DFT results

Formula, Symmetry, Method, Result
ordered Mg0.75Zn0.25O, Pm-3m, PBEsol, directionally averaged linear coefficient of thermal expansion (CTE) at 300 K 11.35 ppm/K; mean Gruneisen parameter ⟨γ⟩ (300 K) 1.675; Cp at 300 K 39.48 J/(mol K); S(298.15 K) 32.40 J/(mol K)
YHg, Pm-3m, PET-OMAD-S (machine-learned potential), directionally averaged linear coefficient of thermal expansion (CTE) at 300 K 15.94 ppm/K; mean Gruneisen parameter ⟨γ⟩ (300 K) 1.936; Cp at 300 K 50.44 J/(mol K); S(298.15 K) 100.46 J/(mol K)
ordered LiZnAs0.25P0.75, P-43m, PBEsol, directionally averaged linear coefficient of thermal expansion (CTE) at 300 K 15.21 ppm/K; mean Gruneisen parameter ⟨γ⟩ (300 K) 1.334; Cp at 300 K 66.93 J/(mol K); S(298.15 K) 77.40 J/(mol K); linear birefringence (e-ray index minus o-ray index) 0.000
ordered ScAl0.5In2.5, I4/mmm, PBEsol, directionally averaged linear coefficient of thermal expansion (CTE) at 300 K 18.25 ppm/K; mean Gruneisen parameter ⟨γ⟩ (300 K) 1.994; Cp at 300 K 100.56 J/(mol K); S(298.15 K) 157.16 J/(mol K)